Simulation summary

Ga4Sb2O9 in Pbam, N on O's site; r2SCAN, against HSE06's band edges; acceptor level above the VBM 1.40 eV; depth of the deepest N level 1.40 eV
LiAl2AsS2 in Cmc21, P on S's site; r2SCAN, against HSE06's band edges; acceptor level above the VBM 0.93 eV; deepest defect level measured from the nearest band edge 0.93 eV; peak position of the acceptor luminescence band 1.41 eV; classical barrier for nonradiative carrier capture 1.11 eV
wolframite-type ScTaO4, Zr_Ta defect; r2SCAN, against HSE06's band edges; acceptor level above the VBM 1.00 eV; deepest defect level measured from the nearest band edge 1.00 eV; defect-related photoluminescence (PL) peak energy 3.64 eV; classical barrier for nonradiative carrier capture 2.85 eV
Al2SbAs in I-42d, no. 122, Si_As defect; r2SCAN+rVV10, against HSE06's band edges; acceptor level above the VBM 0.04 eV; deepest defect level measured from the nearest band edge 0.04 eV
K3Na2In4I9 in I4/mmm, no. 139, V_In defect; r2SCAN+rVV10, against HSE06's band edges; acceptor level above the VBM 0.36 eV; deepest defect level measured from the nearest band edge 0.36 eV